First-principles data

TiSn4S5Se5 [Cm]; PET-OMAD-S+D3(BJ) (machine-learned potential) (remark: doubtful: it relaxed to a cell whose proportions differ from the given one's by over 8%); unit-cell volume (Z = 2): 648.0 Å³; volume per atom: 21.60 Å³
Y2RhSn2 [C2/m]; r2SCAN; volume of the conventional unit cell (20 atoms): 481.2 Å³; volume per atom: 24.06 Å³
Tl₂In₃Cl₂Br₃ [Cm]; r2SCAN; volume of the unit cell (Z = 2): 701.3 Å³
LaScP₂ [R3̄m]; PBEsol; cell volume (hexagonal axes): 266.1 Å³; number of atoms in the cell: 12; volume per atom: 22.17 Å³